Compound, Space group, Case, Functional, BSE depth of the lowest-energy O K-edge XAS peak below the CBM [eV], X-ray linear dichroism (XLD) at the oxygen K edge [Mb]
Ho₂O₆S, "C2/c, No. 15", "element: O, site: O3", BSE on r2SCAN, 1.1, 1.04